First-principles data

## Hf2Cu–c-BN (001) interface
r²SCAN with HSE06 band edges results
remark: this method failed its lab check
Ec − EF at the interface: 2.86 eV
EF − Ev at the interface: 2.93 eV

## cubic K2SiF6 (111) with a trigonal Sb2Te (0001) overlayer
r²SCAN+rVV10 with HSE06 band edges results
remark: this method failed a lab check: a barrier's change between two metals on one substrate
Ec − EF at the interface: 4.52 eV
EF − Ev at the interface: 5.68 eV

## GaN channel with a La0.6Si0.4O1.46N0.16 dielectric
r²SCAN with hybrid band edges results
remark: a learned potential made the glass; this method failed a lab check: barrier for electrons
CBO (La0.6Si0.4O1.46N0.16 relative to GaN): 2.17 eV

## orthorhombic Sc2Te3 (001) with a cubic Ag (110) overlayer
r²SCAN+rVV10 with HSE06 band edges results
remark: this method failed a lab check: a barrier's change between two metals on one substrate
Ec − EF at the interface: 0.141 eV
EF − Ev at the interface: 0.187 eV

## ErSi on 6H-SiC(0001)
r²SCAN with HSE06 band edges results
remark: this method failed its lab check; 4f levels left out
Ec − EF at the interface: 0.86 eV
EF − Ev at the interface: 2.05 eV

## YAlO3 (001)–RuAl (110) interface
r²SCAN+rVV10 with HSE06 band edges results
Ec − EF at the interface: 3.50 eV

## Pm-3m NiAl(110) on Pnma YScO3(001)
r²SCAN+rVV10 with HSE06 band edges results
remark: this method failed a lab check: a barrier's change between two metals on one substrate
Ec − EF at the interface: 3.03 eV
EF − Ev at the interface: 3.28 eV

## cubic NbFeSb (110) with a cubic CoGa (110) overlayer, lattice match 2
r²SCAN+rVV10 with HSE06 band edges results
remark: this method failed a lab check: a barrier's change between two metals on one substrate
Ec − EF at the interface: 0.457 eV
EF − Ev at the interface: 0.799 eV